DFT results

Q: What does r²SCAN give for Ti5Sb3 (I4/mcm) (remark: the magnetic order is undecided)?
A: The magnetic moment is 1.01 μB per formula unit.

Q: What does r2SCAN+rVV10 give for LuBe2(BO3)2(OH) (C2)?
A: The magnetic moment is 0.00 μB per formula unit.

Q: What does HSEsol give for CaSc2Se4 (P2/m)?
A: The magnetic moment per formula unit is 0.00 μB.

Task: estimate the vdW-DF3-opt2 result for Mg(OH)Cl (P21/m).
Answer: total spin moment 0.00 μB per formula unit

Task: estimate the r2SCAN+rVV10 result for Li2PaSe3 (Immm).
Answer: total magnetic moment 0.00 μB per formula unit

Task: estimate the r²SCAN result for RhSi2 (Fm-3m).
Answer: net magnetic moment per formula unit 0.00 μB

Q: What does r2SCAN+rVV10 give for NiAs-type titanium(II) selenide?
A: The magnetic moment per formula unit is 0.00 μB.

Q: What does r²SCAN give for FeCrTeO6 (P42nm)?
A: The net magnetic moment is 2.00 μB/formula unit.

Q: What does r²SCAN give for Mn2Pd3Cu (Pmmm)?
A: The magnetic moment per formula unit is 0.00 μB.

Task: estimate the HSE result for Cu2Ga2SeS3 (C2).
Answer: magnetic moment 0.00 μB per formula unit

Q: What does LDA give for MnCu4ZnGaSn (P4/mmm) (remark: another spin order may be lower)?
A: The magnetic moment is 3.46 μB/formula unit.

Q: What does r²SCAN give for K2CoH7 (P3m1)?
A: The magnetic moment per formula unit is 0.00 μB.

Task: estimate the r2SCAN+D4 result for (C3N3Cl3)(CCl4) (R3m).
Answer: total magnetic moment 0.00 μB per formula unit

Q: What does r²SCAN give for Y3NiZn3Ge2 (P-62m)?
A: The net moment is 0.00 μB/formula unit.

Q: What does MS-PBEl give for manganese disulphide (Fd-3m)?
A: The total spin moment is 2.99 μB per formula unit.

Task: estimate the r²SCAN result for Tb16ZnP15 (Im-3m) (remark: 4f moments left out; the magnetic order is undecided).
Answer: magnetic moment per formula unit 1.88 μB

Task: estimate the HSE result for Hf3VO8 (Immm) (remark: another spin order may be lower).
Answer: total magnetic moment 1.00 μB/formula unit

Task: estimate the r²SCAN result for HfAl3Si (P4_2/nmc).
Answer: magnetic moment per formula unit 0.00 μB

Q: What does r2SCAN+U+rVV10 give for Cr2O2BrF (Pmm2)?
A: The net magnetic moment is 6.0 μB/formula unit.

Q: What does r2SCAN+rVV10 give for Ir2MoO7 (P-1)?
A: The net magnetic moment is 0.81 μB per formula unit.

Q: What does r2SCAN+rVV10 give for Ag2CdGeTe4 (P-42_1m)?
A: The total spin moment is 0.00 μB/formula unit.

Task: estimate the r2SCAN+rVV10 result for namansilite (NaMnSi2O6).
Answer: net magnetic moment per formula unit 4.0 μB

Q: What does r²SCAN give for YSb3Te6 (R3m)?
A: The magnetic moment is 0.00 μB/formula unit.

Task: estimate the r²SCAN result for CaNi2PtO6 (C2) (remark: the magnetic order is undecided).
Answer: total spin moment 0.00 μB/formula unit

Task: estimate the GGA-PBE result for LiCl (Pm-3n).
Answer: net moment per formula unit 0.00 μB

Q: What does r2SCAN+rVV10 give for CuPt-ordered InGaP2?
A: The magnetic moment is 0.00 μB/formula unit.

Task: estimate the r2SCAN+rVV10 result for Pb2CuO2BrCl (Cm).
Answer: magnetic moment 0.00 μB per formula unit

Task: estimate the r2SCAN+U result for MnAl2O(BO3)2 (R-3).
Answer: magnetic moment 5.00 μB/formula unit

Q: What does r2SCAN+rVV10 give for In4GaN5 (Pna2_1)?
A: The net moment is 0.00 μB/formula unit.

Q: What does r²SCAN give for MgBe5P4 (P2/m)?
A: The net moment per formula unit is 0.00 μB.

Q: What does r2SCAN+rVV10 give for Ta4AsTe4 (P4/mcc)?
A: The total magnetic moment is 0.00 μB/formula unit.

Task: estimate the r²SCAN result for Ba2BeB6O12 (R3m).
Answer: magnetic moment 0.00 μB/formula unit